Task: estimate the PBEsol result for TiNbO4 in I-4m2 (-1% [001] uniaxial strain).
Answer: net magnetization 0.09 μ_B/atom

Task: estimate the PBEsol result for Mg2MnSe3 in Imm2 (at a pressure of 1 GPa).
Answer: net magnetization 0.83 μ_B/atom

Task: estimate the PBEsol result for YbB6 in Pm-3m.
Answer: net magnetization 0.00 μ_B/atom

Task: estimate the r2SCAN result for Co2C in Pnnm.
Answer: net magnetization 0.00 μ_B/atom

Task: estimate the r2SCAN result for Mn2CrGe in F-43m.
Answer: net magnetization 0.93 μ_B/atom

Q: What does r2SCAN give for ScTaO4 in P21/c?
A: The net magnetization is 0.00 μ_B/atom.

Q: What does HSE06+D3 give for BaCu2Se2 in Pnma?
A: The net magnetization is 0.00 μ_B/atom.

Q: What does r2SCAN give for MnFe5Al6 in Cmmm?
A: The net magnetization is 0.04 μ_B/atom.

Q: What does r2SCAN give for MnMoN2 in Pbcm?
A: The net magnetization is 0.00 μ_B/atom.

Task: estimate the r2SCAN result for Sr8In2P in C2/m.
Answer: net magnetization 0.11 μ_B/atom

Task: estimate the r2SCAN+rVV10 result for Mn2CrTe4 in Imma.
Answer: net magnetization 1.71 μ_B/atom

Q: What does r2SCAN give for Sc3Zr2Ni2 in C2/m?
A: The net magnetization is 0.00 μ_B/atom.

Task: estimate the r2SCAN+U result for CsFePO4 in P21.
Answer: net magnetization 0.00 μ_B/atom

Q: What does LDA give for the (0001) surface of Fe2Co3 in R-3m (12.1 Å film)?
A: The net magnetization is 2.05 μ_B/atom.

Task: estimate the r2SCAN result for FeCoNi2 in I4/mmm.
Answer: net magnetization 1.49 μ_B/atom

Q: What does r2SCAN+rVV10 give for CsFe2S3 in Cmcm?
A: The net magnetization is 0.00 μ_B/atom.

Q: What does r2SCAN give for Cr6US8 in R-3?
A: The net magnetization is 0.00 μ_B/atom.

Q: What does r2SCAN give for Rh3Si7 in Im-3m?
A: The net magnetization is 0.00 μ_B/atom.

Q: What does r2SCAN+rVV10 give for Na2TeI6 in P21/c?
A: The net magnetization is 0.00 μ_B/atom.

Q: What does r2SCAN give for Ti6AuZn in Pm-3?
A: The net magnetization is 0.00 μ_B/atom.

Q: What does r2SCAN give for NiPt3Sn in Pnma?
A: The net magnetization is 0.25 μ_B/atom.

Task: estimate the r2SCAN+U result for Ba2CoRuO6 in C2/m.
Answer: net magnetization 0.00 μ_B/atom

Q: What does r2SCAN+D4 give for FeTe2O5Br in P21/c (remark: in its own antiferromagnetic order)?
A: The net magnetization is 0.00 μ_B/atom.

Task: estimate the r2SCAN result for LiMn3Te4 in Pm-3m.
Answer: net magnetization 1.75 μ_B/atom